(20-1) monoclinic GeAs surface, As-terminated, with 2 As beneath | r2SCAN+rVV10 | As surface-atom displacement along the outward normal, referenced to the slab center: -0.01 Å
AlB2-type MgB2 in P6/mmm, F replacing B, 1 in 48 | DFT-PBEsol | substitution energy E_sub: -1.23 eV
TaEuBa2O6 in R-3 | r2SCAN shifted to the HSE06 gap | ordinary refractive index at 589 nm: 1.98 | refractive index for 589 nm light polarised parallel to the c-axis: 1.97
Zn2Mg2SSe3 in P3m1, +2% uniaxial strain along [11-20], other dimensions held | DFT-PBEsol (remark: without LO-TO splitting) | highest optical phonon frequency at Γ: 358 cm-1
In4HgI2Br2 in C2/m | r2SCAN+rVV10 | NN In–Br separation: 2.98 Å | NN Hg–In separation: 3.08 Å | NN In–I separation: 3.22 Å
Sn2Ag2La in P2_1/m | DFT-r2SCAN | average partial charge on lanthanum by Bader partitioning: 1.56 e | average partial charge on silver by Bader partitioning: -0.55 e | average partial charge on tin by Bader partitioning: -0.23 e
Ru2PtAl3 in Cmmm | SCAN | density of states N(E) averaged over approximately EF ± 0.2 eV: 0.244 states/eV per atom
WO2F2 in Cc | r2SCAN+rVV10 | cohesive energy Ec including the spin-orbit interaction: 5.73 eV per atom
MgRh8 in I4/mmm | DFT-r2SCAN | unscreened intraband plasma energy: 4.46 eV | smallest principal value of unscreened ħω_p: 4.34 eV | energy of the lowest-lying plasmon: 8.64 eV | plasmonic quality factor −ε1/ε2 at 633 nm: 0.89 | absorptance averaged over the solar spectrum in the opaque limit: 21 % | visible light transmission (VLT) through a 10 nm film: 13 %
MnAl2TeO8 in Cmmm | r2SCAN+U | tellurium 5p occupation number per atom: 1.3 | DOS-weighted average of E − E_VBM over occupied Te 5p states: -6.63 eV | oxygen 2p occupation number per atom: 5.0 | DOS-weighted average of E − E_VBM over occupied O 2p states: -3.39 eV
WNaCs2Cl6 in Fm-3m | r2SCAN+U+rVV10 shifted to the HSE06 gap | direct absorption onset at α = 10 μm⁻¹: 5.46 eV | direct-transition absorption coefficient α(589 nm): 0.00 per μm | ideal solar conversion efficiency of a 0.5 micron thick PV cell without phonon-assisted absorption: 0.1 %
KNi(CO3)2 in R-3 | r2SCAN+U | EFG Vzz (K): -3.58 ×10²¹ V/m² | K-site field-gradient asymmetry parameter: 0.00 | K quadrupolar coupling constant CQ (absolute value): 5.21 MHz | max. NQR freq. (K): 2.61 MHz | EFG Vzz (Ni): 0.06 ×10²¹ V/m² | Ni-site field-gradient asymmetry parameter: 0.00
Zn in R-3m | DFT-r2SCAN | heat of formation: 0.01 eV per atom
C10H18O10Sr in P-1 | r2SCAN+rVV10 | electron mass 2° off the a-axis: 6.1 mₑ
La3Al2VO9 in C2/m | r2SCAN+U | effective electron mass in the b direction: 1.0 mₑ | me* at 20° from [101]: 3.2 mₑ
AgI3 in R-3m | BEEF-vdW | lowest zone-centre optic mode frequency (negative when imaginary): 27.72 cm-1
Co3NiNaO8 in C2/m | r2SCAN+U | average partial charge on sodium by Bader partitioning: 0.91 e | average partial charge on nickel by Bader partitioning: 1.53 e | average partial charge on cobalt by Bader partitioning: 1.63 e | average partial charge on oxygen by Bader partitioning: -0.91 e
Sn2Ge2O7 in P-1 | DFT-r2SCAN | electron polaron level depth (E_CBM − ε_pol): 1.62 eV | self-trapping energy of the electron polaron: 0.36 eV | energy level below the CBM of an electron self-trapped on Sn: 1.62 eV
(211) OsTcTi2 surface in Fm-3m | DFT-r2SCAN | work function φ: 4.00 eV
Na2FeH2P2O6 in Pnma | r2SCAN+U | site-averaged Fe spin moment (incl. induced contributions): 4 μB
AuCuO2 in P6_3/mmc | DFT-r2SCAN | CIELAB lightness L*: 64 | CIE 1976 a* coordinate: -2 | b*: -3 | C* (CIELAB color): 4
Cs2NpO10S2 in P2_1/c | DFT-r2SCAN | m(Np): 0.80 μB
Hf4CaN5 in R-3m | DFT-r2SCAN | shear modulus G: 155 GPa | Young's modulus (Y): 381 GPa
In2MgY3 in P4/mmm | DFT-r2SCAN | ρλ product along the least favorable axis: 53.7 ×10⁻¹⁶ Ω m²
IrCuBaO6 in C2 | DFT-r2SCAN | total magnetic moment per atom: 0.00 μB per atom
Sn4Ca3SrO12 in Pm, neutral vacancy on the O sublattice (site 3 of 8), 40-atom cell, from the pure elements | DFT-PBEsol | ΔEf: 4.32 eV
C7H6Cl2N4 in P2_1/c, O replacing Cl, site 4e at 0.39 0.1 0.78, in equilibrium with the phases into which the crystal would decompose | r2SCAN+rVV10 with HSE06 band edges | formation energy with the Fermi level at midgap: 1.80 eV
Ga2CuPt4Y in P4/mmm | DFT-PBEsol | calculated E_gap: 0.00 eV
(010) Er3Sb2Se surface in Immm | DFT-r2SCAN (remark: on (010), N next to Er, H to Er and Sb) | r2SCAN activation energy for dissociation of adsorbed NH3: 1.63 eV | ΔE‡_diss from NH3(g) (r²SCAN): 0.54 eV | ETS(NH3 dissociation, r²SCAN): 0.536 eV
Ti2WCo in P4/mmm | DFT-r2SCAN | density of states at the Fermi energy: 0.67 per eV per atom
Mn11V3Nb4 in P-3m1 | DFT-r2SCAN | incompressibility: 109 GPa
amorphous tin aluminum zinc oxide (Al/(Sn+Al+Zn) = 0.24, Zn/(Sn+Al+Zn) = 0.22) | r2SCAN+rVV10 (remark: a learned potential made the glass) | k_min(300 K) in the Cahill-Pohl model: 1.1 W/(m K) | Cahill–Pohl κ_min(T → ∞): 1.2 W/(m K) | longitudinal sound velocity: 5.64 km/s | shear-wave velocity VS: 2.91 km/s